Calculated properties

- sodium selenate (Na$_{2}$SeO$_{4}$) (Cmcm), ε_[010] = -1.5%, uniaxial: r²SCAN longest distance from O to its first shell of neighbours 1.664 Å, mean transverse strain 0.290 %